r²SCAN predicts that KLiS in #194 has a principal EFG component V$_{zz}$ at the K site of -1.77 ×10²¹ V/m², a (V$_{xx}$ − V$_{yy}$)/V$_{zz}$ at the K site of 0.00, a K quadrupolar coupling constant C$_Q$ (absolute value) of 2.57 MHz, a highest NQR transition frequency for K of 1.29 MHz, a principal EFG component V$_{zz}$ at the Li site of 0.38 ×10²¹ V/m² and a (V$_{xx}$ − V$_{yy}$)/V$_{zz}$ at the Li site of 0.00.

r2SCAN+U+rVV10 gives NiPNO$_5$ in #31 (remark: elastically unstable) a 44 component of the elastic stiffness tensor in Voigt notation of -1.1 GPa, a 55 component of the elastic stiffness tensor in Voigt notation of 11.2 GPa and a 66 component of the elastic stiffness tensor in Voigt notation of 1.3 GPa.

r²SCAN predicts that BaNd$_2$MnSeS$_4$ in #140 has an incompressibility of 61 GPa.

r²SCAN predicts that an ordered BeSiAs$_{1.5}$P$_{0.5}$(100) slab in #5 (terminated by a half layer of As over BeSi, from the bulk band edges) has a surface ionization energy of 5.7 eV.

r²SCAN gives SrLaO$_2$Br in #63 a shear elastic modulus of 12 GPa and a Young's modulus of elasticity of 33 GPa.

r²SCAN gives FeCo$_5$In$_4$ in #123 a D(E$_F$) of 0.42 per eV per atom.

SevenNet-l3i5 (machine-learned potential) gives La$_2$IrIn$_8$ in #123 a formation enthalpy of -0.5 eV per atom.

r2SCAN with HSE06 band edges predicts that a Mg$_\text{Ga}$ center in CuGaSeS in #24 (in the growth regime where the defect forms most readily) has a midgap formation energy of 0.16 eV.

r²SCAN predicts that In$_2$AlCrSe$_6$ in #15 has a per-atom electron population of the occupied Se(4p) states of 4.6 and a VBM-referenced center of mass of the occupied Se 4p partial DOS of -2.70 eV.

r²SCAN gives YFe$_4$Ge$_6$ in #121 a volume dependence of the magnetic moment, ∂ln m/∂ln V of 4.73 and a K of 111 GPa.

r2SCAN+U predicts that In$_2$CrVO$_6$ in #146 (T/K = 300) has a phononic part of the thermal conductivity for heat flow along the crystallographic a axis of 10 W m⁻¹ K⁻¹, a lattice thermal conductivity along the b axis of 10 W m⁻¹ K⁻¹ and a κ$_{lat}$ (c axis) of 11 W m⁻¹ K⁻¹.

r²SCAN gives V$_{12}$AlAs$_3$ in #47 an avg. Bader charge (V) of 0.39 e, an avg. Bader charge (Al) of -0.26 e and an avg. Bader charge (As) of -1.49 e.

r2SCAN+U predicts that BaFeF$_4$ in #36 has a 44 component of the elastic stiffness tensor in Voigt notation of 20.9 GPa, a 55 component of the elastic stiffness tensor in Voigt notation of 29.5 GPa and a 66 component of the elastic stiffness tensor in Voigt notation of 26.0 GPa.

HSE06 gives CuSnSb2 in I-42d an average DOS within approximately ±0.2 eV of the Fermi level of 0.453 states/eV per atom.

r²SCAN predicts that Ag$_3$P$_{11}$ in #8 has a thermal expansion contribution to the band gap temperature coefficient at 300 K of 0.04 meV/K, a band gap shift due to zero-point lattice expansion of 9 meV and a thermal expansion (TE) correction to the static-lattice bandgap at 300 K of 16 meV.

TASK predicts that a ScInZnSe$_3$(010) slab in #11 (3.9 Å thick film) has a theoretical band gap E$_g$ of 3.1 eV.